Simulation summary

Within r²SCAN+U, Ba3Ta2VO9 in P-3m1 is found to have a constant-volume heat capacity (Cv, 50 K) of 60 J/(mol K), a constant-volume heat capacity (Cv, 100 K) of 146 J/(mol K), a constant-volume heat capacity (Cv, 200 K) of 252 J/(mol K), a constant-volume heat capacity (Cv, 298 K) of 303 J/(mol K), a constant-volume heat capacity (Cv, 600 K) of 352 J/(mol K) and a constant-volume heat capacity (Cv, 1000 K) of 366 J/(mol K).